NiPd2Fe [P4/mmm] / PBEsol+DMFT / maximum PM-phase persistent d-shell moment: 2.885 μ_B / max. instantaneous d moment: 3.013 μ_B
monoclinic Ca₄Al₂Si₂O₁₁ [C2], O-site N (N_O), site 4c at 0.02 0.79 0.75 / r²SCAN with HSE06 band edges / zero-phonon line for electron capture in charge state 0: 4.76 eV / relaxation energy E_rel (electron capture, initial charge 0): 1.47 eV / avg. phonon energy (e⁻ capture at q = 0): 75 meV / lower bound on the electron–phonon coupling strength (Huang–Rhys S) for electron capture at defect charge 0: 19.6 / peak emission energy Eem for electron capture at charge 0 (if radiative): 3.29 eV
monoclinic InAl₆Sb₃As₄ [C2/m], at 2 GPa / HSE06 / density of electronic states g(E) within roughly 0.4 eV on either side of the Fermi level: 0.279 states/eV per atom
monoclinic Na₂CrF₅ [C2/c] / r²SCAN+U / magnetic moment per atom: 0.38 μB per atom
orthorhombic HgBe₅I₁₂ [I222] / r²SCAN / E_f: -0.60 eV/atom
CaTa2Al4 [I4/mmm] / r²SCAN / closest Ta–Ta contact distance: 2.72 angstrom / closest Al–Al contact distance: 2.76 angstrom / first-neighbor distance r(Ca–Al): 2.95 angstrom
cubic RhPSe [P2₁3], Se-site N (N_Se), in the growth that favours it most / r²SCAN with HSE06 band edges / ΔEf(q = -1) with the Fermi energy at the VBM: 3.97 eV
triclinic C₆H₈N₁₀O₁₀ [P-1], -0.5% biaxial strain in the (001) plane / DD-PBE0 / theoretical energy band gap: 5.03 eV
hexagonal Zr₃Re₃Si₂B [P-62m] / r²SCAN / average volume per atom: 15.2 Å3/atom
NASICON-type magnesium titanium phosphate / r²SCAN+SOC / valence-band spin-splitting energy: 0.00 meV / valence-band spin-splitting strength αv: 0.00 eV Å / conduction-electron spin splitting: 0.00 meV / conduction-band spin-splitting coefficient α: 0.00 eV Å
rhombohedral YRh₂PdGa₄ [R-3m], neutral Ga-on-Pd antisite defect (Ga_Pd), 32-atom cell / HISS / density of electronic states g(E) within roughly 0.4 eV on either side of the Fermi level: 0.333 states/eV per atom
monoclinic ZnCr₂(SeO₃)₄ [Pc] / r²SCAN+U / ΔE_hull: 0.0 meV/atom / theoretical density: 4.36 g/cc
PdTe [R-3m] / r²SCAN+rVV10 / first-neighbor distance r(Pd–Te): 2.61 angstrom
Rb2Sn2Te3 [C2/c] / r²SCAN+rVV10 / electric field gradient Vzz at Rb: 2.25 ×10²¹ V/m² / rubidium electric field gradient (EFG) asymmetry parameter: 0.34 / Rb quadrupolar coupling magnitude: 7.26 MHz / highest Rb NQR frequency: 3.70 MHz / electric field gradient Vzz at Sn: -11.4 ×10²¹ V/m² / tin electric field gradient (EFG) asymmetry parameter: 0.28
orthorhombic SrIn [Fdd2], p-type conduction / HSE06+SOC / Seebeck coefficient S at room temperature and doping concentration 1e+18 cm⁻³: -40 uV/K / Seebeck coefficient S at room temperature and doping concentration 1e+19 cm⁻³: -39 uV/K / Seebeck coefficient S at room temperature and doping concentration 1e+20 cm⁻³: -25 uV/K / Seebeck coefficient S at room temperature and doping concentration 1e+21 cm⁻³: 50 uV/K
monoclinic Sr₄Cu₂Al₃ [C2/m] / r²SCAN / avg. Bader vol. (Sr): 27.8 Å³ / avg. Bader vol. (Cu): 28.1 Å³ / avg. Bader vol. (Al): 29.0 Å³
CaAl2Si2 [P-3m1] / r²SCAN / electric field gradient Vzz at Ca: -0.06 ×10²¹ V/m² / calcium electric field gradient (EFG) asymmetry parameter: 0.00 / Ca quadrupolar coupling magnitude: 0.064 MHz / highest Ca NQR frequency: 0.014 MHz / electric field gradient Vzz at Al: 0.39 ×10²¹ V/m² / aluminum electric field gradient (EFG) asymmetry parameter: 0.00
ZrPd3Ge2 [Pmc21] / r²SCAN / Zr 4d PDOS at EF (states/eV/Zr atom): 1.21 / Pd 4d PDOS at EF (states/eV/Pd atom): 0.36 / Ge 4s PDOS at EF (states/eV/Ge atom): 0.035 / Ge 4p PDOS at EF (states/eV/Ge atom): 0.41
AlBP2 [Pmn21] / r²SCAN / average volume per atom: 15.7 Å3/atom
rhombohedral Sr₄N₂HI [R-3m] / r²SCAN / average Bader charge of Sr: 1.41 e / average Bader charge of N: -2.01 e / average Bader charge of H: -0.81 e / average Bader charge of I: -0.82 e
trigonal MgBr₂ (0001)/rhombohedral Ge₄As₂Te₇ (0001) / r²SCAN+rVV10 / interfacial work of separation: 0.198 J/m² / shortest nearest-neighbor distance across the interface: 3.76 angstrom / interfacial dipole: -0.0879 eV
orthorhombic V₄Mn₃Co [Pmmm] / r²SCAN / avg. Bader vol. (V): 10.8 Å³ / avg. Bader vol. (Mn): 14.4 Å³ / avg. Bader vol. (Co): 14.5 Å³
rhombohedral YMg₂Au₄Al [R-3m] / r²SCAN / average Bader charge of Y: 1.82 e / average Bader charge of Mg: 1.60 e / average Bader charge of Au: -1.67 e / average Bader charge of Al: 1.69 e
K3Ta2MoO9 [C2/m] / r²SCAN+U / Mo quadrupolar coupling magnitude: 0.272 MHz / highest Mo NQR frequency: 0.077 MHz